{"compound": "SrMgGe", "space_group": "Pnma", "system": "(001) surface, ending in Sr over Ge, from the bulk band edges", "method": "r²SCAN", "valence band maximum below the vacuum level [eV]": 2.1}
{"compound": "BrCsF₆", "space_group": "R3̄m", "system": "(112̄0) face, film 5.8 angstroms in thickness", "method": "PBEsol", "valence band maximum below the vacuum level [eV]": 8.2}